Ti8IrSn2 (space group Immm) by r2SCAN → resistivity–mean free path product along the worst axis 54.7 ×10⁻¹⁶ Ω m²
Zr12TaIn3 (space group P4/mmm) by r2SCAN → resistivity–mean free path product along the worst axis 27.1 ×10⁻¹⁶ Ω m²
Co3Ni4Pt2 (space group C2/m, No. 12) by r2SCAN → resistivity–mean free path product along the worst axis 10.2 ×10⁻¹⁶ Ω m², transport spin polarisation 58 %
Ag3Pd3IrO8 (space group C2/m, No. 12) by r2SCAN → resistivity–mean free path product along the worst axis 161 ×10⁻¹⁶ Ω m²
Li4MgPt2In (space group P-4m2, No. 115) by r2SCAN → resistivity–mean free path product along the worst axis 16.7 ×10⁻¹⁶ Ω m²
VCoNiGa (space group I-4m2, No. 119) by r2SCAN → resistivity–mean free path product along the worst axis 18.4 ×10⁻¹⁶ Ω m², transport spin polarisation 97 %
Y6Sb3AsSe2 (space group C2/m, No. 12) by r2SCAN+rVV10 → resistivity–mean free path product along the worst axis 27.6 ×10⁻¹⁶ Ω m²
Pd3Zn (space group I4/mmm, No. 139) by r2SCAN → resistivity–mean free path product along the worst axis 20.1 ×10⁻¹⁶ Ω m²
In4GeS3 (space group Pmmn, No. 59) by r2SCAN+rVV10 → resistivity–mean free path product along the worst axis 58.4 ×10⁻¹⁶ Ω m²
Ta6W5Fe (space group Immm, No. 71) by r2SCAN → resistivity–mean free path product along the worst axis 13.9 ×10⁻¹⁶ Ω m²
Ca3Cu2Zn9 (space group Immm) by r2SCAN → resistivity–mean free path product along the worst axis 18.4 ×10⁻¹⁶ Ω m²
Mg5Ag2Ga2 (space group C2/m, No. 12) by r2SCAN → resistivity–mean free path product along the worst axis 20.0 ×10⁻¹⁶ Ω m²
GdNiIn (space group P-62m, No. 189) by r2SCAN → resistivity–mean free path product along the worst axis 25.1 ×10⁻¹⁶ Ω m², transport spin polarisation -6 %
CaYAuSi3 (space group Fmmm) by r2SCAN → resistivity–mean free path product along the worst axis 27.4 ×10⁻¹⁶ Ω m²
Hf4InGe7 (space group I-4m2, No. 119) by r2SCAN → resistivity–mean free path product along the worst axis 74.5 ×10⁻¹⁶ Ω m²
NiPd4 (space group R-3m) by r2SCAN → resistivity–mean free path product along the worst axis 16.0 ×10⁻¹⁶ Ω m², transport spin polarisation 9 %